- Ta₂Fe₃Sn (space group P6₃/mmc): DFT-r2SCAN interband ε2 (3 eV) 14, interband ε2 (5 eV) 9.2
- Y3NiPt2 (space group P21/m): DFT-r2SCAN interband ε2 (0.5 eV) 64, interband ε2 (0.75 eV) 45, interband ε2 (1 eV) 30, interband ε2 (1.25 eV) 25, interband ε2 (1.5 eV) 24, interband ε2 (2 eV) 16
- BaTiSe₃ (space group C222₁): r2SCAN+rVV10 interband ε2 (0.5 eV) 6.7, interband ε2 (0.75 eV) 13, interband ε2 (1 eV) 4.6, interband ε2 (1.25 eV) 2.9, interband ε2 (1.5 eV) 4.1, interband ε2 (2 eV) 9.5
- ScMnPt₂ (space group I4/mmm): DFT-r2SCAN interband ε2 (3 eV) 13, interband ε2 (5 eV) 11
- NiAs-type RhBi: DFT-r2SCAN interband ε2 (0.5 eV) 20, interband ε2 (0.75 eV) 28, interband ε2 (1 eV) 42, interband ε2 (1.25 eV) 28, interband ε2 (1.5 eV) 18, interband ε2 (2 eV) 12
- NaSn₂Sb₂ (space group R3̄m): r2SCAN+rVV10 interband ε2 (0.5 eV) 2.1, interband ε2 (0.75 eV) 13, interband ε2 (1 eV) 21, interband ε2 (1.25 eV) 7.3, interband ε2 (1.5 eV) 11, interband ε2 (2 eV) 19
- C14 ScFe2 (space group P63/mmc): DFT-r2SCAN interband ε2 (3 eV) 14, interband ε2 (5 eV) 7.8
- Mg₃Cu₄Al₂ (space group C2/m): DFT-r2SCAN interband ε2 (3 eV) 12, interband ε2 (5 eV) 4.2
- SrMg₅In₂ (space group Immm): DFT-r2SCAN interband ε2 (3 eV) 11, interband ε2 (5 eV) 1.8
- Zr₆PdZn (space group I4/mmm): DFT-r2SCAN interband ε2 (3 eV) 12, interband ε2 (5 eV) 9.5
- WPdPt₄ (space group Pmmm): DFT-r2SCAN interband ε2 (3 eV) 20, interband ε2 (5 eV) 6.5
- Y₈GaGe₃Se₄ (space group R3̄m): r2SCAN+rVV10 interband ε2 (3 eV) 7.8, interband ε2 (5 eV) 7.1
- Au₄InSn₂Bi (space group I4/mmm): DFT-r2SCAN interband ε2 (0.5 eV) 123, interband ε2 (0.75 eV) 63, interband ε2 (1 eV) 40, interband ε2 (1.25 eV) 25, interband ε2 (1.5 eV) 22, interband ε2 (2 eV) 16
- Sc₂Mg₂AuCd₃ (space group P4̄m2): DFT-r2SCAN interband ε2 (0.5 eV) 42, interband ε2 (0.75 eV) 46, interband ε2 (1 eV) 40, interband ε2 (1.25 eV) 25, interband ε2 (1.5 eV) 15, interband ε2 (2 eV) 9.8
- WPd6Cu (space group P4/mmm): DFT-r2SCAN interband ε2 (0.5 eV) 41, interband ε2 (0.75 eV) 50, interband ε2 (1 eV) 58, interband ε2 (1.25 eV) 53, interband ε2 (1.5 eV) 49, interband ε2 (2 eV) 41
- YIrGe (space group Pnma): DFT-r2SCAN interband ε2 (3 eV) 14, interband ε2 (5 eV) 8.8
- GdRh₃B₂ (space group P6/mmm): DFT-r2SCAN interband ε2 (3 eV) 14, interband ε2 (5 eV) 7.5
- Zr₃NiRu₂Ga₃ (space group P6̄2m): DFT-r2SCAN interband ε2 (0.5 eV) 63, interband ε2 (0.75 eV) 43, interband ε2 (1 eV) 29, interband ε2 (1.25 eV) 27, interband ε2 (1.5 eV) 34, interband ε2 (2 eV) 22
- MgAl₂Si₂ (space group P3̄m1): DFT-r2SCAN interband ε2 (0.5 eV) 1.1, interband ε2 (0.75 eV) 0.41, interband ε2 (1 eV) 0.34, interband ε2 (1.25 eV) 0.60, interband ε2 (1.5 eV) 1.8, interband ε2 (2 eV) 8.2
- Ca₂RhSi (space group R3m): r2SCAN+rVV10 interband ε2 (0.5 eV) 62, interband ε2 (0.75 eV) 15, interband ε2 (1 eV) 7.2, interband ε2 (1.25 eV) 11, interband ε2 (1.5 eV) 11, interband ε2 (2 eV) 4.9
- BaPt₂GaSn (space group P4/nmm): DFT-r2SCAN interband ε2 (3 eV) 8.8, interband ε2 (5 eV) 6.3
- Ti₂Pt₂In (space group P4/mbm): DFT-r2SCAN interband ε2 (3 eV) 13, interband ε2 (5 eV) 12
- Sc4BiPSe2 (space group P2/m): DFT-r2SCAN interband ε2 (3 eV) 9.1, interband ε2 (5 eV) 8.6
- Mg₃Au₂Ge (space group P4/mmm): DFT-r2SCAN interband ε2 (3 eV) 4.2, interband ε2 (5 eV) 3.7